Formula; Symmetry; Theory; Calculated energy gap [eV]
BAl3P2As2; Pmm2; HSE06@PBE; 1.43